According to r²SCAN, NdAg3Te3 (R-3) (anion: Te) has a reaction energy for hydrolysis to H2Te of -0.39 eV per H₂O.